Cs2KCuF6 in Fm-3m | r²SCAN | largest sphere-integrated spin magnetic moment 1.22 μ_B
Mn2Ca3O7 in Cmcm, no. 63 | r2SCAN+U | largest sphere-integrated spin magnetic moment 2.51 μ_B | relative energy of the lowest-lying non-altermagnetic spin structure (lowest altermagnet taken as zero) -0.3 meV per magnetic atom